Q: What does r²SCAN give for Ta5Mo4Cr (P4/mmm)?
A: The d_NN(Ta–Cr) is 2.73 Å and the d_NN(Ta–Mo) is 2.77 Å.

Task: estimate the r²SCAN result for Pd8InGe2 (#71).
Answer: d_NN(Pd–Ge) 2.54 Å and d_NN(Pd–In) 2.70 Å

Task: estimate the r²SCAN result for ZrPt (#62).
Answer: d_NN(Zr–Pt) 2.76 Å

Task: estimate the r²SCAN result for ScFe2Ga2C (P4/mmm).
Answer: d_NN(Fe–C) 1.93 Å, nearest-neighbour Ga–Ga distance 2.34 Å and d_NN(Sc–C) 2.70 Å

Q: What does r2SCAN+rVV10 give for Sn4AsSe6 (#9)?
A: The d_NN(As–Se) is 2.38 Å and the d_NN(Sn–Se) is 2.66 Å.

Task: estimate the r²SCAN result for HfTi2SnC (#123).
Answer: d_NN(Ti–C) 2.11 Å, d_NN(Hf–C) 2.28 Å and d_NN(Hf–Sn) 2.98 Å

Task: estimate the r2SCAN+U result for MgMnB2O5 (#2).
Answer: d_NN(B–O) 1.35 Å, d_NN(Mg–O) 2.02 Å and d_NN(Mn–O) 2.05 Å

Task: estimate the r²SCAN result for TaNb6W5 (Immm).
Answer: d_NN(Nb–W) 2.79 Å and d_NN(Ta–Nb) 2.82 Å